Task: estimate the AMSET without the carriers' screening of phonons (r2SCAN's bands fitted to HSE06's, with spin-orbit coupling) result for chalcopyrite magnesium silicon arsenide.
Answer: relative contribution of polar optical phonons to electron scattering in the pure crystal at 600 K 94 %, n-type power factor anisotropy at 600 K (AMSET, best-axis peak over worst-axis value at the same doping) 1.6, maximum n-type power factor along the best axis at 600 K (AMSET) 31.2 μW/(cm K²), electrical conductivity at an electron concentration of 10¹⁹ cm⁻³ and 600 K (AMSET) 123 S/cm and electron mobility at n = 10¹⁹ cm⁻³ and 600 K (AMSET) 77 cm²/Vs